First-principles data

formula	space group	case	method	remark	result	experimental value
InV3O8	P1	-	r2SCAN+U	-	G 45 GPa; Young's modulus 123 GPa	-
C7H11NO5	P-1	-	r2SCAN+rVV10	-	N 2p orbital occupancy per atom 2.9; N 2p-band center vs. VBM (occupied states) -6.54 eV	-
BaSbAs	Amm2	-	r2SCAN+rVV10	-	As–As nearest-neighbor distance 2.54 Å; Sb–Sb nearest-neighbor distance 2.93 Å; Ba–As nearest-neighbor distance 3.42 Å	-
RuAsTe	P2_1/c	-	DFT (r2SCAN)	-	convex hull distance ΔE_hull 136 meV atom⁻¹; cohesive energy Ec 4.15 eV/atom; crystallographic density Dx 8.44 g/cm^3; formation enthalpy with spin-orbit coupling -0.333 eV/atom	density = 8.58 g/cm³ (arsenopyrite type, 298 K, X-ray density)
Al2HfN3	P3m1	-	DFT (r2SCAN)	-	crystallographic density Dx 6.99 g/cm^3; energy relative to the most stable decomposition products 23 meV atom⁻¹; cohesive energy Ec 6.36 eV/atom; total density of states (TDOS) at EF 0.04 per eV per atom	-
InSeS	P21/c	-	r2SCAN+rVV10	-	formation energy -0.52 eV/atom	-
2H-moly disulfide	-	N–W complex (N_{S}–W_{Mo})	DFT (r2SCAN)	-	lowest energy found relative to the nearest-neighbour configuration for defects 3.98 Å apart in charge state -1 0.06 eV; lowest energy found relative to the nearest-neighbour configuration for defects 4.61 Å apart in charge state -1 0.07 eV; lowest energy found relative to the nearest-neighbour configuration for defects 5.08 Å apart in charge state -1 0.09 eV	-
C14H13CuN3OS	P-1	-	r2SCAN+rVV10	-	atomic volume 9.8 Å^3/atom	-
SmCo2Ge2	I4/mmm	-	DFT (r2SCAN)	-	formation energy -0.56 eV/atom	-
TaPd2	Immm	Pt atom occupying a Pd lattice site, 1 of 18 replaced	hybrid DFT (HSE06)	-	density of states within about 0.4 eV of the Fermi energy 0.449 states/eV per atom	-
Sc6UO12	R-3	-	PBEsol+U	doubtful	hole effective mass (harmonic mean over directions) 2.558 mₑ	-
LaPrS2Cl2	P4mm	superlattice with a 1 + 1 repeat	DFT (PBEsol)	-	formation energy -2.21 eV/atom	-
LaFeSi2	Cmcm	Fe 2p core level, reference: LaFePO, in space group 129	DFT (r2SCAN)	-	XPS binding energy referenced to EF 706.91 eV; XPS chemical shift 0.11 eV; core-level shift in the initial-state approximation 0.18 eV; core-hole screening contribution to the binding energy shift -0.07 eV	-
ScPbIO6	P312	-	DFT (PBEsol)	-	ε(0) 18.3	-
La2ZnGa3Al4	P-4m2	-	DFT (r2SCAN)	-	atomic volume 20.3 Å^3/atom	-
LiNb2O5	Cmcm	-	DFT (r2SCAN)	-	4d-projected local density of states at the Fermi level per eV per niobium atom 0.48; 2p-projected local density of states at the Fermi level per eV per oxygen atom 0.027	-